With r2SCAN meta-GGA, we obtain for orthorhombic intermetallic Ta3VRu2 (Cmmm) an E_above_hull of 0.0 meV atom⁻¹, a cohesive energy per atom of 7.25 eV per atom, a Fermi-level density of states of 0.45 per eV per atom, a γ_bare of 6.42 mJ/(mol K²), a D_calc of 14.15 g/cc and a spin-orbit-corrected formation energy per atom of -0.402 eV per atom.
With r2SCAN meta-GGA, we obtain for NbVMo2B4 (Amm2) an E_above_hull of 17 meV atom⁻¹, a cohesive energy per atom of 6.59 eV per atom, a Fermi-level density of states of 0.44 per eV per atom, a γ_bare of 8.24 mJ/(mol K²) and a D_calc of 7.67 g/cc.